Computed values

1. Ta10FeCo [I4/mmm]: SevenNet-0 (machine-learned potential) ΔHf -0.06 eV per atom
2. NaBiIn2Br6 [P21/c]: r²SCAN+rVV10 ΔHf -0.97 eV per atom
3. ReCu3Si8P12 [P1]: r2SCAN ΔHf -0.18 eV per atom
4. InRuO4 [P21/c]: r2SCAN ΔHf -1.37 eV per atom
5. CsPb(BF4)3 [Cm]: r2SCAN ΔHf -3.07 eV per atom
6. Li4LaCu3F12 [Im-3]: r²SCAN+U ΔHf -2.85 eV per atom
7. Ga2AlN2Sb [P3m1]: RPA@r²SCAN ΔHf -0.47 eV per atom
8. ThOTe [P4/nmm]: BLYP (remark: it relaxed far from the starting structure) ΔHf -2.74 eV per atom
9. ScZrAs2 [P4/mmm]: r2SCAN ΔHf -1.45 eV per atom
10. Ca2CrSbO6 [C2/m]: PBEsol ΔHf -2.33 eV per atom
11. ZrGaSn2 [I4/mmm]: PBEsol ΔHf -0.32 eV per atom
12. Ba2Se3 [C2/m]: r²SCAN+rVV10 ΔHf -1.87 eV per atom
13. Sc2RhSi3 [P63/mmc]: r2SCAN ΔHf -0.88 eV per atom
14. Ca2PbZr3O9 [Pnma]: r2SCAN ΔHf -3.29 eV per atom
15. MgAg6Al [P4/mmm]: PBEsol ΔHf -0.13 eV per atom
16. LaCu2Ag [R-3m]: r2SCAN ΔHf -0.13 eV per atom
17. RuBi4I2 [I4/m]: r²SCAN+rVV10 ΔHf -0.22 eV per atom
18. Mn2Pt9Zn [P4/mmm]: r2SCAN ΔHf -0.47 eV per atom
19. SrCaTc2O8 [I-4]: r2SCAN ΔHf -2.25 eV per atom
20. VRuFe4 [F-43m]: TPSS (remark: doubtful: it includes the strain energy of another functional's geometry) ΔHf 0.06 eV per atom
21. RaI2 [Fm-3m]: r2SCAN ΔHf -2.05 eV per atom
22. MgTi3N [Pm-3m]: r2SCAN ΔHf -0.78 eV per atom
23. AuNi3Sn3 [Cm]: PET-OMat-S (machine-learned potential) ΔHf -0.18 eV per atom
24. Co7Al3 [C2/m]: r2SCAN ΔHf -0.29 eV per atom